{"compound": "rhombohedral Y₄RuCu₂In", "space_group": "R3̄m", "method": "r²SCAN", "CIELAB lightness": 74, "CIELAB a*": -1, "CIELAB b*": 4, "C*": 4}
{"compound": "rhombohedral Hg₂Zn₅S₅Se₂", "space_group": "R3m", "method": "PBEsol", "CBM effective mass [m_0]": 0.09}
{"compound": "tetragonal MgNiRh₂C", "space_group": "P4/mmm", "method": "r²SCAN", "volume-normalized absorption cross section of a small nanosphere in water (400–700 nm) [μm²/μm³]": 18, "volume-normalized absorption cross section of a small nanosphere in water (700–1350 nm) [μm²/μm³]": 3.5}
{"compound": "monoclinic FePd₂Se₆", "space_group": "C2/m", "method": "r2SCAN+rVV10", "Fe 3d electron count per atom (filled states)": 6.5, "occupied Fe 3d band center relative to the Fermi level [eV]": -3.01, "Pd 4d electron count per atom (filled states)": 8.7, "occupied Pd 4d band center relative to the Fermi level [eV]": -4.13, "Se 4p electron count per atom (filled states)": 4.3, "occupied Se 4p band center relative to the Fermi level [eV]": -3.27}
{"compound": "orthorhombic PdGeS", "space_group": "Pca2₁", "system": "conduction electrons", "method": "HSE06 + spin-orbit coupling", "S (600 K, doping 1e+18 cm⁻³) [μV K⁻¹]": -395, "S (600 K, doping 1e+19 cm⁻³) [μV K⁻¹]": -287, "S (600 K, doping 1e+20 cm⁻³) [μV K⁻¹]": -131, "S (600 K, doping 1e+21 cm⁻³) [μV K⁻¹]": -63}
{"compound": "rhombohedral BaAl₂O(BO₃)₂", "space_group": "R32", "system": "N atom occupying an O lattice site, at (0.03, 0.57, 0.93), Wyckoff 18f", "method": "HSE06", "trap level E_t − E_v (1+/0) [eV]": 0.85, "trap depth E_c − E_t (1+/0) [eV]": 5.54, "trap level E_t − E_v (0/1-) [eV]": 3.10, "trap depth E_c − E_t (0/1-) [eV]": 3.29}
{"compound": "orthorhombic CaEr₂S₄", "space_group": "Pnma", "method": "r²SCAN", "mean Bader charge on calcium atoms [e]": 1.55, "mean Bader charge on erbium atoms [e]": 1.98, "mean Bader charge on sulfur atoms [e]": -1.38}
{"compound": "MgCd3Se4", "space_group": "P-43m", "system": "holes", "method": "HSE06 + spin-orbit coupling", "S (300 K, doping 1e+18 cm⁻³) [μV K⁻¹]": 529, "S (300 K, doping 1e+19 cm⁻³) [μV K⁻¹]": 333, "S (300 K, doping 1e+20 cm⁻³) [μV K⁻¹]": 154, "S (300 K, doping 1e+21 cm⁻³) [μV K⁻¹]": 50}
{"compound": "double perovskite Ba₂CaIrO₆", "system": "300 K", "method": "r²SCAN", "upper cut-off frequency enclosing 50% of the integrated spectral thermal conductivity κ(ω) [cm^-1]": 74, "upper cut-off frequency enclosing 90% of the integrated spectral thermal conductivity κ(ω) [cm^-1]": 161}
{"compound": "FeRu5Ga6", "space_group": "Immm", "method": "r²SCAN", "Ga 4p electron count per atom (filled states)": 2.1, "occupied Ga 4p band center relative to the Fermi level [eV]": -4.22}
{"compound": "monoclinic RbCeCoO₄", "space_group": "P2₁/m", "method": "r2SCAN+U", "Curie–Weiss temperature [K]": -11}
{"compound": "3R-WS₂", "space_group": "R3m", "system": "shear strain of +6.75% between the [112̄0] and [0001] directions", "method": "r2SCAN+D3(BJ)", "lowest ω_opt(Γ) (< 0 if imaginary) [cm^-1]": 297.5}
{"compound": "orthorhombic Pb₄SSe₂Te", "space_group": "Cmmm", "method": "SevenNet-0 (machine-learned potential)", "lowest ω_opt(Γ) (< 0 if imaginary) [cm^-1]": 31.12}
{"compound": "trigonal Rb₃KMg₂Cl₈", "space_group": "P3̄m1", "method": "r2SCAN + spin-orbit coupling", "spin splitting of the valence band [meV]": 0.00, "spin-splitting parameter α of the valence band [eV Å]": 0.00, "conduction-band spin splitting Δ_c [meV]": 0.00, "conduction-band spin-splitting coefficient α [eV Å]": 0.00}
{"compound": "tetragonal Ni₂AlSi", "space_group": "P4/mmm", "method": "r²SCAN", "absorptive part of the interband relative permittivity at 0.5 eV": 13, "absorptive part of the interband relative permittivity at 0.75 eV": 17, "absorptive part of the interband relative permittivity at 1 eV": 16, "absorptive part of the interband relative permittivity at 1.25 eV": 12, "absorptive part of the interband relative permittivity at 1.5 eV": 12, "absorptive part of the interband relative permittivity at 2 eV": 19}
{"compound": "Cd2Fe2O7", "space_group": "Fd-3m", "method": "r2SCAN+U shifted to the HSE06 gap", "n(0)": 3.88, "high-frequency dielectric constant": 15.1, "refractive index at a wavelength of 589 nm": 5.06, "energy at which direct absorption first reaches 1 per micrometre [eV]": 0.87, "calculated offset of the absorption onset above the band gap [eV]": 0.00, "energy at which direct absorption first reaches 10 per micrometre [eV]": 0.94}
{"compound": "monoclinic ScTi₅N₄", "space_group": "C2/m", "method": "r²SCAN", "stiffness matrix element C44 [GPa]": 132, "stiffness matrix element C55 [GPa]": 100, "stiffness matrix element C66 [GPa]": 146, "stiffness matrix element C15 [GPa]": -14.2, "stiffness matrix element C25 [GPa]": -1.2, "stiffness matrix element C35 [GPa]": 10.5}
{"compound": "orthorhombic SnSTe", "space_group": "I2₁2₁2₁", "method": "r²SCAN", "lattice parameter a [Å]": 6.063, "lattice parameter b [Å]": 6.606, "unit-cell edge length c [Å]": 10.54, "mass density [g/cm^3]": 4.379, "avg. NN distance r_NN [Å]": 2.540}
{"compound": "triclinic C₁₄H₁₁N₂O₁₁Tb", "space_group": "P1̄", "method": "r2SCAN+rVV10", "minimum H–O interatomic distance [Å]": 0.97, "minimum H–C interatomic distance [Å]": 1.08, "minimum C–O interatomic distance [Å]": 1.22, "minimum N–C interatomic distance [Å]": 1.33, "C–C nearest-neighbor distance [Å]": 1.38, "minimum Tb–O interatomic distance [Å]": 2.35}
{"compound": "tetragonal Sc₄Sb₂O", "space_group": "I4/mmm", "method": "r²SCAN", "mean imaginary dielectric constant ε₂ due to interband transitions at wavelengths of 800 to 2500 nm": 26}
{"compound": "Cs2CeI2Br4", "space_group": "I4/mmm", "method": "r2SCAN+rVV10 shifted to the HSE06 gap", "calculated offset of the absorption onset above the band gap [eV]": 0.32, "energy at which direct absorption first reaches 10 per micrometre [eV]": 2.94, "direct optical absorption coefficient α at λ = 589 nm [per μm]": 0.00, "ideal PCE at 0.5 μm absorber thickness (direct transitions only) [%]": 12.2}
{"compound": "Ag(S8)2(AsF6)", "space_group": "C2/c", "system": "(100) surface", "method": "RPBE", "RPBE ΔE_ads(*H) [eV]": 0.44}
{"compound": "monoclinic V₂Al₃", "space_group": "C2/m", "method": "PBEsol", "volume [Å3/atom]": 14.2}
{"compound": "tetragonal Nb₂Ni₃RhAl₆", "space_group": "I4mm", "method": "HSE06", "electronic density of states near the Fermi level (within about 0.4 eV) [states/eV per atom]": 0.359}